Simulation summary

We ran r²SCAN on TiNbCo4Al2 (space group Pmm2) and found that its volume is 12.7 Å³ per atom. When Ag₈Pd₄Ca (space group I4/mmm) is calculated with r²SCAN, the volume is 18.0 Å³ per atom. When SnCdAg₂Se₃S (space group Cm) is calculated with r²SCAN, the volume is 27.1 Å³ per atom. We ran LDA on Y₂SSe₂ (space group R3̄m) and found that its volume is 25.2 Å³ per atom. When TiZrHfSe₆ (space group P312) is calculated with HSE06+D3, the volume is 24.6 Å³ per atom. We ran LDA on ZrSn2Te6 (space group C2/m) and found that its volume is 30.0 Å³ per atom. When Al₂InZn₂ (space group I4/mmm) is calculated with HISS, the volume is 18.6 Å³ per atom. We ran HSE06 on HgZn3S4 (space group Pmn21) and found that its volume is 21.3 Å³ per atom. When Pt₂HfMgAs₂ (space group I4̄2d) is calculated with PBEsol, the volume is 18.9 Å³ per atom. When GaPd₂La (space group R3̄m) is calculated with LDA, the volume is 19.6 Å³ per atom. We ran PBEsol on GaPt₅As (space group P4/mmm) and found that its volume is 15.6 Å³ per atom. When ZnYSr (space group I4/mmm) is calculated with r2SCAN+SOC, the volume is 32.2 Å³ per atom. When CaLiCl₃ (space group Cmc2₁) is calculated with LDA, the volume is 20.4 Å³ per atom. When Heusler TiCo₂Ge is calculated with r²SCAN, the volume is 12.2 Å³ per atom. When In₂BNP₂ (space group Cm) is calculated with MACE-MPA-0 (machine-learned potential), the volume is 17.3 Å³ per atom. When Ti3C2As (space group P63/mmc) is calculated with PET-OMat-S (machine-learned potential), the volume is 12.3 Å³ per atom.